DFT results

Crystal, Symmetry, Case, Theory, Result
ZnCu2GeTeS3, "Cm, no. 8", -, r²SCAN+rVV10, "lattice contribution to the thermal conductivity at 300 K, maximized over direction (Boltzmann equation, r2SCAN functional) 7.92 W m-1 K-1"
BaRuAl3, Pm-3m, -, r2SCAN meta-GGA, L* value 71; a* value -2; CIELAB yellow-blue coordinate b* -4; CIELAB chroma C* 5
AuCoBa2, "R3m, no. 160", -, r2SCAN meta-GGA, ΔH_f -0.11 eV per atom
Y2CaF8, "Fmm2, no. 42", electron transport, HSE06+SOC, peak τ-scaled power factor σS²/τ at 300 K 3.3 ×10¹⁰ W/(m K² s); peak τ-scaled power factor σS²/τ at 600 K 9.0 ×10¹⁰ W/(m K² s); peak τ-scaled power factor σS²/τ at 900 K 16 ×10¹⁰ W/(m K² s)
AlRuY, "Pbcm, no. 57", -, r2SCAN meta-GGA, product of resistivity and electron mean free path along the least favourable axis 28.4 ×10⁻¹⁶ Ω m²
potassium hexafluorostannate (K2SnF6), "P-31m, no. 162", -, HSE06+BSE, binding energy of the first direct exciton 3.248 eV; first bright exciton energy E_X 5.259 eV; index of refraction n at a wavelength of 589 nm accounting for electron-hole attraction 1.445
ScKTeSe, "R3m, no. 160", -, r²SCAN+rVV10, average vibrational frequency of the potassium atoms 124 cm^-1; average vibrational frequency of the scandium atoms 183 cm^-1; average vibrational frequency of the tellurium atoms 103 cm^-1; average vibrational frequency of the selenium atoms 128 cm^-1
MgLaSb3, "Pbcm, no. 57", -, r²SCAN+rVV10, mean Bader atomic volume of lanthanum 23.5 Å3; mean Bader atomic volume of magnesium 6.7 Å3; mean Bader atomic volume of antimony 36.2 Å3